Calculated properties

Task: estimate the r2SCAN meta-GGA result for AlGaCaSe2S2 in P2_1 (-1.6% (010) biaxial strain).
Answer: lowest zone-center optical phonon frequency (negative if imaginary) 24.08 1/cm, average high-frequency dielectric constant 5.073 and n_avg (long-wavelength limit, mean over directions) 2.252

Task: estimate the r2SCAN meta-GGA result for CrTa4 in I4/m.
Answer: lowest zone-center optical phonon frequency (negative if imaginary) 108.5 1/cm

Task: estimate the MACE-MPA-0 (machine-learned potential) result for Co2PtFe3 in Cmmm (remark: doubtful: it relaxed to a cell whose proportions differ from the given one's by over 8%).
Answer: lowest zone-center optical phonon frequency (negative if imaginary) 121.4 1/cm

Task: estimate the DFT (PBEsol) result for In2CuSnAu2 in C2.
Answer: lowest zone-center optical phonon frequency (negative if imaginary) 31.91 1/cm

Task: estimate the DFT (PBEsol) result for scandium aluminate in P2_1/m (-1.5% (100) biaxial strain).
Answer: lowest zone-center optical phonon frequency (negative if imaginary) 119.5 1/cm, average high-frequency dielectric constant 3.566 and n_avg (long-wavelength limit, mean over directions) 1.889

Task: estimate the DFT (PBEsol) result for PtLi2S2 in Cmc2_1.
Answer: lowest zone-center optical phonon frequency (negative if imaginary) 31.40 1/cm, average high-frequency dielectric constant 8.892 and n_avg (long-wavelength limit, mean over directions) 2.982

Q: What does r2SCAN meta-GGA give for Ca2BaP2 in P-3m1 (uniaxial strain ε = +3% along [11-20])?
A: The lowest zone-center optical phonon frequency (negative if imaginary) is 77.56 1/cm, the average high-frequency dielectric constant is 6.097 and the n_avg (long-wavelength limit, mean over directions) is 2.469.

Task: estimate the DFT (PBEsol) result for BiNa2Rb in Fm-3m.
Answer: lowest zone-center optical phonon frequency (negative if imaginary) 65.99 1/cm

Q: What does r²SCAN+rVV10 give for ZrV2S4Se2 in P-3m1 (-2.25% biaxial strain in the (0001) plane, other dimensions held)?
A: The lowest zone-center optical phonon frequency (negative if imaginary) is 30.78 1/cm.

Q: What does HSE06 hybrid DFT give for FeCr3Mo2 in R-3m (external pressure of 4 GPa)?
A: The lowest zone-center optical phonon frequency (negative if imaginary) is 112.8 1/cm.

Q: What does DFT (PBEsol) give for chromium diarsenide in C2/m (uniaxial strain ε = +4.5% along [001])?
A: The lowest zone-center optical phonon frequency (negative if imaginary) is 124.1 1/cm.

Q: What does EAM (force field) give for PdPt6Ti in P4/mmm (external pressure of 10 GPa)?
A: The lowest zone-center optical phonon frequency (negative if imaginary) is 73.28 1/cm.